Computed values

AgBaF$_{5}$ (space group P$\bar{1}$) | r2SCAN + SOC (remark: The undoped crystal's own electrons and holes change the coefficient by 10 μV/K or more up to 10¹⁸ per cm³ at 900 K, and the second set's often at heavier doping and lower temperature too. Those values hang on the gap, and on giving electrons and holes the same relaxation time. r2SCAN usually makes a gap too narrow. HSE06 gives these bands a gap of 2.98 eV) | undoped conductivity over relaxation time (best conducting, 900 K): 0.0034 ×10¹⁸ per Ω m s | undoped conductivity over relaxation time (second, 900 K): 0.00059 ×10¹⁸ per Ω m s | undoped conductivity over relaxation time (third, 900 K): 0.00032 ×10¹⁸ per Ω m s
SrNbO$_{2}$N (strontium niobium oxynitride) (space group Ima2) | r2SCAN + SOC (remark: The undoped crystal's own electrons and holes change the coefficient by 10 μV/K or more up to 10¹⁹ per cm³ at 900 K, and the second set's often at heavier doping and lower temperature too. Those values hang on the gap, and on giving electrons and holes the same relaxation time. r2SCAN usually makes a gap too narrow. HSE06 gives these bands a gap of 1.37 eV) | undoped conductivity over relaxation time (a, 600 K): 0.0073 ×10¹⁸ per Ω m s | undoped conductivity over relaxation time (a, 900 K): 0.20 ×10¹⁸ per Ω m s | undoped conductivity over relaxation time (b, 600 K): 0.0025 ×10¹⁸ per Ω m s | undoped conductivity over relaxation time (b, 900 K): 0.069 ×10¹⁸ per Ω m s | undoped conductivity over relaxation time (c, 600 K): 0.00010 ×10¹⁸ per Ω m s | undoped conductivity over relaxation time (c, 900 K): 0.0043 ×10¹⁸ per Ω m s